| formula | symmetry | theory | result |
|---|---|---|---|
| Ni1 Zr2 | I4/mcm | r2SCAN meta-GGA | density of states within about 0.2 eV of the Fermi level 0.932 states/eV per atom; Drude plasma energy (mean over directions) 3.080 eV; Drude plasma energy (in the basal plane) 3.293 eV; Drude plasma energy (along c) 2.601 eV; resistivity times mean free path, ρλ (mean over directions) 14.49 10⁻¹⁶ Ω m²; resistivity times mean free path, ρλ (in the basal plane) 13.32 10⁻¹⁶ Ω m² |
| Al1 As3 In2 | I-4m2 | r2SCAN meta-GGA | computed smallest direct gap 0.785 eV |